crystal, space group, functional, remark, result
BaLaAgS3, #11, MACE-MPA-0 (machine-learned potential), -, unit-cell volume (Z = 2) 309.5 Å³; volume per atom 25.79 Å³
LuScMn2Fe2C4, C2, HSE06, -, cell volume 209.5 Å³; number of atoms in the cell 20
Cs2SnClI5, I4mm, PET-OMat-S (machine-learned potential), -, unit cell volume (18 atoms) 850.9 Å³
Ir2Se3, #60, PBEsol, -, cell volume V (20 atoms) 361.8 Å³
CrVO4, #12, r²SCAN+U, -, volume of the unit cell (24 atoms) 271.7 Å³
MoVC2, #166, PBEsol, -, "volume of the unit cell (hexagonal axes, 12 atoms) 113.4 Å³"
GaAl2Se3, #12, rev-vdW-DF2, -, cell volume V (Z = 4) 603.4 Å³
VMnB, #69, SevenNet-l3i5 (machine-learned potential), -, unit cell volume 232.0 Å³; number of atoms in the cell 24
Te5Se, #5, LDA, -, unit cell volume 367.6 Å³; number of formula units Z 2
In2PAs, #31, PBEsol, -, volume of the unit cell 428.3 Å³; number of formula units Z 4
half-Heusler MgAuSn, -, r²SCAN, -, unit cell volume (12 atoms) 267.0 Å³
Sr2SeS, P4/mmm, PBE, -, cell volume 118.4 Å³; number of atoms in the cell 4; volume per atom 29.59 Å³
Nb2CrMn3Ni6, C2/m, PBEsol, doubtful, unit-cell volume (Z = 2) 282.6 Å³
Al2O3, #160, PET-OMat-S+D3(BJ) (machine-learned potential), -, unit-cell volume (hexagonal axes) 137.0 Å³; number of atoms in the cell 15
AlWO2Cl4, C2/m, r²SCAN, -, volume of the unit cell 314.7 Å³; number of formula units Z 2; volume per atom 19.67 Å³
LiCd2GaTe4, #121, SevenNet-0 (machine-learned potential), -, unit cell volume 537.3 Å³; number of formula units Z 2